Computed values

Crystal & Symmetry & System & Functional & Remark & Result \\
\hline
monoclinic SrGa$_2$O$_4$ & P2$_1$, #4 & V$_{Ga}$, 2a site at x = 0.29, y = 0.33, z = 0.81, growth conditions giving the lowest defect formation energy & r2SCAN with HSE06 band edges & - & formation energy (charge -3, Fermi level at VBM) 13.10 eV \\
orthorhombic Pt$_2$GaCrO$_8$ & Cmmm, #65 & at T = 300 K & r2SCAN meta-GGA & - & third-order anharmonic force in classically sampled thermal configurations as a percent of the harmonic force 12; four-phonon scattering as a percentage of all scattering of heat-carrying phonons 5; percentage of lattice thermal conductivity from wave-like tunnelling 1 \\
Mg8ZnGa2 & C2/m & - & r2SCAN meta-GGA & - & absorptive part of the interband relative permittivity at 0.5 eV 76; absorptive part of the interband relative permittivity at 0.75 eV 40; absorptive part of the interband relative permittivity at 1 eV 48; absorptive part of the interband relative permittivity at 1.25 eV 61; absorptive part of the interband relative permittivity at 1.5 eV 54; absorptive part of the interband relative permittivity at 2 eV 33 \\
CrB-type ScSi & - & at T = 300 K & r2SCAN meta-GGA & - & third-order anharmonic force in classically sampled thermal configurations as a percent of the harmonic force 15; four-phonon scattering as a percentage of all scattering of heat-carrying phonons 5; percentage of lattice thermal conductivity from wave-like tunnelling 0.00 \\
monoclinic LaHfSe$_3$ & C2/m, #12 & - & HSE06 hybrid DFT & - & magnitude of the largest Hf magnetic moment within atomic spheres 0.22 μ_B \\
tetragonal BaMnBiF & P4/nmm, #129 & - & r2SCAN+rVV10 & without LO-TO splitting & ω$_{max}$(Γ) 238 cm⁻¹ \\
hexagonal V$_4$AlSnC$_2$ & P$\bar{6}$m2, #187 & Mössbauer signal from 119Sn nuclei & r2SCAN meta-GGA & - & Sn isomer shift δ (vs. CaSnO$_3$ or SnO$_2$) 1.87 mm/s; tin quadrupole splitting Δ 2.15 mm/s; EFG V$_{zz}$ (Sn) -26.0 ×10²¹ V/m²; EFG asymmetry parameter η at the Sn site 0.00 \\
RbKAuP & Amm2 & Si substituting for P (4-fold site), 1 in 8 & HSE06 hybrid DFT & - & cell parameter a 6.532 Å; length of lattice vector b 10.14 Å; cell parameter along the c axis 7.467 Å; average of the 2 shortest interatomic distances from the doping site 2.408 Å; atomic volume change ΔΩ/Ω$_0$ 1.884 % \\